DFT results

r²SCAN predicts that Al2AuNi2 in P4/mbm has a density of states at the Fermi energy of 0.40 per eV per atom. r²SCAN predicts that Ga2Au4Sc3 in C2/m has a density of states at the Fermi energy of 0.42 per eV per atom. r²SCAN gives Ir6FeTi in P4/mmm a density of states at the Fermi energy of 0.73 per eV per atom. r²SCAN+rVV10 predicts that Ba2SiAsP in Pmmn has a density of states at the Fermi energy of 0.22 per eV per atom. r²SCAN predicts that Ga2V5Nb in Pbam has a density of states at the Fermi energy of 0.77 per eV per atom. r²SCAN+U gives FeBa2O4 in I4/mmm a density of states at the Fermi energy of 0.085 per eV per atom. r²SCAN+rVV10 predicts that Bi2La6SbTe3 in C2/m has a density of states at the Fermi energy of 0.44 per eV per atom. r²SCAN gives Ga8Fe4Sc in I4/mmm a density of states at the Fermi energy of 0.46 per eV per atom.